At the HSE06 level, Ge_Te in amorphous O66.67Te33.33 (mean over sites) (remark: this method failed its lab check; a learned potential made the glass; only 2 of 6 sites gave a value) shows an effective U for charge state -1 of -1.43 eV.

At the HSE06 level, As_Ti in amorphous O66.67Ti33.33 (mean over sites) (remark: this method failed its lab check; a learned potential made the glass) shows an effective U for charge state 0 of -1.29 eV.

At the HSE06 level, P_O in amorphous Ga40O60 (mean over sites) (remark: this method failed its lab check; a learned potential made the glass) shows an effective U for charge state 0 of -0.97 eV.

At the HSE06 level, P_O in amorphous Hf33.33O66.67 (mean over sites) (remark: this method failed its lab check; a learned potential made the glass) shows an effective U for charge state 0 of -1.10 eV.

At the HSE06 level, interstitial Cu in amorphous GeO2 (mean over sites) (remark: this method failed its lab check; a learned potential made the glass) shows an effective U for charge state +1 of 2.98 eV and an effective U for charge state 0 of -0.57 eV.

According to HSE06, electrons trapped by the film itself in amorphous Al42.86N14.29O42.86 (mean over sites) (remark: this method failed its lab check in oxides; a learned potential made the glass) has an effective U for charge state -1 of -0.68 eV.

According to HSE06, N_i in amorphous Al20La20O60 (mean over sites) (remark: this method failed its lab check; a learned potential made the glass) has an effective U for charge state 0 of 0.46 eV, an effective U for charge state -1 of 0.76 eV and an effective U for charge state -2 of -0.61 eV.

At the HSE06 level, electrons trapped by the film itself in amorphous N18.18O45.45Si36.36 (mean over sites) (remark: this method failed its lab check in oxides; a learned potential made the glass; HSE06 spreads holes too much in silica) shows an effective U for charge state -1 of -0.46 eV.